First-principles data

orthorhombic RuNi3Sr2Ge4 (C222) / MACE-MPA-0 (machine-learned potential) / unit cell volume: 373.0 Å³ / number of formula units Z: 2 / volume per atom: 18.65 Å³
cubic Ti2PbSrO6 (Fm-3m) / RPBE / volume of the unit cell (Z = 4): 506.0 Å³ / volume per atom: 12.65 Å³
cubic TiPbSr2O6 (Fm-3m) / r2SCAN / conventional cell volume (Z = 4): 539.3 Å³
triclinic ZrMg4N4 (P-1) / r²SCANh / unit-cell volume (18 atoms): 228.8 Å³
α-Fe / RPBE / volume of the conventional unit cell (2 atoms): 23.62 Å³
trigonal Al3CuNi (P3m1) / BLYP / unit-cell volume: 74.62 Å³ / number of formula units Z: 1 / volume per atom: 14.92 Å³
SrMgAu2Ga2 (P-3m1) / PBEsol / unit-cell volume (Z = 1): 125.9 Å³ / volume per atom: 20.98 Å³
α-MoSi2 / r2SCAN / unit cell volume: 80.16 Å³ / number of atoms in the cell: 6 / volume per atom: 13.36 Å³
trigonal Zn2BaP2 (P-3m1) / r2SCAN / unit cell volume (Z = 1): 110.5 Å³
RhPdBi4 (P4/mmm) / r²SCAN+rVV10 / unit cell volume: 151.3 Å³ / number of formula units Z: 1 / volume per atom: 25.22 Å³
monoclinic ordered Sc0.6Ga0.4N (C2/m) / PBEsol / volume of the conventional unit cell (20 atoms): 211.7 Å³ / volume per atom: 10.58 Å³
tetragonal IrLaGe (I41md) / PBEsol / unit-cell volume (12 atoms): 265.1 Å³
cubic InS (Fm-3m) / r²SCAN+rVV10 / conventional cell volume (8 atoms): 176.3 Å³
monoclinic InAlGa6As7Sb (Cm) / r2SCAN / volume of the unit cell: 772.7 Å³ / number of formula units Z: 2
monoclinic HfAg3F7 (Cm) / r2SCAN / cell volume: 317.6 Å³ / number of atoms in the cell: 22
trigonal In2Pt2Te5 (P-3m1) / r²SCAN+rVV10 / cell volume V: 1003 Å³ / number of atoms in the cell: 36
rhombohedral Ga3Pt3Sc (R-3) / r2SCAN / cell volume (hexagonal axes): 695.1 Å³ / number of atoms in the cell: 42
KReBr6 (R-3) / r2SCAN / cell volume (hexagonal axes, Z = 3): 801.8 Å³
monoclinic Cu8VNb3 (C2/m) / PBEsol (remark: doubtful: it relaxed to a cell whose proportions differ from the given one's by over 8%) / cell volume: 315.1 Å³ / number of formula units Z: 2
Sn2GeSeTe2 (P3m1) / HSE06 / volume of the conventional unit cell: 350.1 Å³ / number of formula units Z: 2 / volume per atom: 29.18 Å³
rhombohedral NbKO3 (R3m) / r²SCAN+D3(BJ) / unit cell volume (hexagonal axes): 193.0 Å³ / number of atoms in the cell: 15
cubic PtCoAs (F-43m) / WC / unit cell volume: 178.5 Å³ / number of atoms in the cell: 12
rhombohedral Ga3CeB3 (R3m) / PBEsol / unit cell volume (hexagonal axes): 355.0 Å³ / number of atoms in the cell: 21 / volume per atom: 16.91 Å³
monoclinic LiNaBF5 (C2/c) / vdW-DF-cx / volume of the unit cell (Z = 4): 377.8 Å³